DFT results

According to PBEsol, B1 MgSe has a unit cell volume of 161.7 Å³, a number of formula units Z of 4 and a volume per atom of 20.21 Å³. At the r²SCAN+U level, MoTlF₄ (space group C2/c, No. 15) shows a volume of the unit cell (24 atoms) of 395.0 Å³. According to PET-OMat-S+D3(BJ) (machine-learned potential), TaAlCl₈ (space group P2, No. 3) has a cell volume (10 atoms) of 281.4 Å³ and a volume per atom of 28.14 Å³. According to r²SCAN, ordered Hf₀.₈Zr₀.₂Co (space group P4/mmm, No. 123) has a unit cell volume of 160.3 Å³, a number of atoms in the cell of 10 and a volume per atom of 16.03 Å³. At the rev-vdW-DF2 level, Pd₂Pt₂Ba₂Sb₃ (space group I4̄m2, No. 119) shows a volume of the unit cell of 458.7 Å³ and a number of atoms in the cell of 18. According to r²SCAN, NbPbS₂ (space group P6̄m2, No. 187) has a cell volume V of 88.24 Å³ and a number of formula units Z of 1. According to r²SCAN-L, Ta₄GeC₂P (space group P6̄m2, No. 187) has a cell volume (8 atoms) of 111.5 Å³ and a volume per atom of 13.93 Å³. According to r²SCAN, ordered Cd₀.₇₅Mg₀.₂₅S₀.₇₅Te₀.₂₅ (space group R3m, No. 160) has a cell volume V (hexagonal axes) of 647.5 Å³ and a number of atoms in the cell of 24. At the r²SCAN level, KRbC₂ (space group Pmm2, No. 25) shows a unit cell volume of 211.5 Å³ and a number of formula units Z of 2. At the r²SCAN level, InRbPH (space group P6₃mc, No. 186) shows a unit cell volume (8 atoms) of 199.5 Å³ and a volume per atom of 24.94 Å³. At the r²SCAN+rVV10 level, NO₂AgF₄ (space group P1̄, No. 2) shows a volume of the unit cell (Z = 1) of 99.92 Å³. At the MACE-MPA-0 (machine-learned potential) level, Al₅In (space group P2/m, No. 10) shows a volume of the unit cell (Z = 1) of 108.6 Å³. According to r²SCAN+U+rVV10, Mo₃V₂Li₅O₁₀ (space group P1, No. 1) has a unit-cell volume (Z = 1) of 192.6 Å³ and a volume per atom of 9.630 Å³. At the r²SCAN level, Ni₂Mn₄Ba₃P₆ (space group Fmmm, No. 69) shows a cell volume V (60 atoms) of 1197 Å³. According to PBE, BaSrTi2O6 (space group I4mm) has a unit cell volume (20 atoms) of 257.5 Å³. According to PET-OMAD-S (machine-learned potential), TaTiSi₂ (space group P6̄m2, No. 187) has a unit-cell volume of 60.46 Å³ and a number of formula units Z of 1. According to r²SCAN, ordered GaAs₀.₇₅P₀.₂₅ (space group P4̄3m, No. 215) has a unit-cell volume (8 atoms) of 176.6 Å³ and a volume per atom of 22.08 Å³. At the PBEsol level, FeSb (space group Cmcm, No. 63) shows a unit cell volume (Z = 4) of 134.5 Å³. At the r²SCAN level, CdMgSi₂P₄ (space group I4̄, No. 82) shows a unit cell volume of 336.6 Å³ and a number of formula units Z of 2. According to PBEsol, Pt₅V (space group P4/mmm, No. 123) has a unit cell volume (6 atoms) of 87.70 Å³ and a volume per atom of 14.62 Å³. According to r²SCAN+D3(BJ), AlBN₂ (space group P6̄m2, No. 187) has a cell volume V of 49.39 Å³, a number of formula units Z of 1 and a volume per atom of 12.35 Å³. According to PET-MAD-S 1.6 (machine-learned potential), Al₆WTi (space group P4/mmm, No. 123) has a cell volume of 120.9 Å³ and a number of atoms in the cell of 8. At the HSE06 level, BaHSBr (space group P6₃mc, No. 186) shows a unit-cell volume (Z = 2) of 241.8 Å³. At the HSE06 level, IrCdNaH₆ (space group F4̄3m, No. 216) shows a unit cell volume of 336.7 Å³ and a number of formula units Z of 4. At the CHGNet 0.3.0+D3(BJ) (machine-learned potential) level, Zn₂SSe (space group P4̄m2, No. 115) shows a volume of the conventional unit cell of 83.89 Å³ and a number of formula units Z of 1. At the SevenNet-l3i5 (machine-learned potential) level, MoNb₅C₃N₃ (space group P3m1, No. 156) shows a unit cell volume of 132.1 Å³, a number of formula units Z of 1 and a volume per atom of 11.01 Å³. According to HSE06, Ni₃PtO₆ (space group R3, No. 146) has a unit cell volume (hexagonal axes, 30 atoms) of 292.4 Å³. At the r²SCAN level, Ni₂Ta₃Si (space group Fd3̄m, No. 227) shows a cell volume V of 1374 Å³ and a number of formula units Z of 16. At the r²SCAN level, C15 Co₂Zr (space group Fd3̄m, No. 227) shows a volume of the conventional unit cell (24 atoms) of 335.8 Å³. According to AM05, olivine-type Mg₂GeSe₄ has a unit-cell volume of 670.6 Å³, a number of formula units Z of 4 and a volume per atom of 23.95 Å³. At the EAM (force field) level, Ti4TaCo3 (space group P4/mmm) shows a unit cell volume of 121.1 Å³ and a number of atoms in the cell of 8. At the LAK level, Sc2HfRu3Si3 (space group Amm2) shows a unit-cell volume of 284.9 Å³ and a number of formula units Z of 2.